Formula  Symmetry  Case  Method  Remark  Result
anatase TiO2  I41/amd  vacancy of O next to a vacancy of Ti  HSE06  -  E_bind for n-type limit, EF = Ec (positive means attraction) 1.47 eV
RbCmS4  P4/nbm  -  r2SCAN+rVV10 shifted to the HSE06 gap  -  computed absorption edge offset above Eg 0.71 eV; lowest photon energy with direct absorption coefficient α_dir ≥ 10 μm⁻¹ 3.25 eV; coefficient of direct absorption for 589 nm light 0.00 per μm; maximum theoretical PV efficiency for a 0.5-micrometer-thick absorber (direct absorption only) 5.2 %
yttrium cobalt germanide (Y2CoGe)  Amm2  -  r2SCAN  -  ħω_p 2.32 eV; Fermi velocity vF (rms) 2.76 ×10⁵ m/s; ρ·λ 27.4 ×10⁻¹⁶ Ω m²; minimum plasma frequency 1.57 eV; maximum plasma frequency 2.73 eV; figure of merit ρλ along the optimal transport axis 21.5 ×10⁻¹⁶ Ω m²
vanadia (V2O5)  C2/m  O_i, equilibrated with the crystal's decomposition phases  r2SCAN+rVV10 with HSE06 band edges  further charges may be stable  formation energy for EF in the middle of the band gap 1.63 eV
ordered Ge0.375Si0.625  R3m  -  r2SCAN+rVV10  -  computed electronic band gap 0.61 eV
CaWB4  P6/mmm  -  r2SCAN  -  partial DOS of Ca 3d states at EF per eV and Ca atom 0.14; partial DOS of W 5d states at EF per eV and W atom 0.46; partial DOS of B 2p states at EF per eV and B atom 0.093
orthorhombic lithium hexafluoroferrate(III)  -  -  r2SCAN+U  -  phonon contribution to the Helmholtz free energy (T = 50 K) 57 meV atom⁻¹; phonon contribution to the Helmholtz free energy (T = 100 K) 56 meV atom⁻¹; phonon contribution to the Helmholtz free energy (T = 200 K) 47 meV atom⁻¹; phonon contribution to the Helmholtz free energy (T = 298 K) 30 meV atom⁻¹; phonon contribution to the Helmholtz free energy (T = 600 K) -61 meV atom⁻¹; phonon contribution to the Helmholtz free energy (T = 1000 K) -239 meV atom⁻¹
SrMnN2  P21/c  -  r2SCAN  -  phonon contribution to the Helmholtz free energy (T = 50 K) 59 meV atom⁻¹; phonon contribution to the Helmholtz free energy (T = 100 K) 56 meV atom⁻¹; phonon contribution to the Helmholtz free energy (T = 200 K) 44 meV atom⁻¹; phonon contribution to the Helmholtz free energy (T = 298 K) 24 meV atom⁻¹; phonon contribution to the Helmholtz free energy (T = 600 K) -75 meV atom⁻¹; phonon contribution to the Helmholtz free energy (T = 1000 K) -262 meV atom⁻¹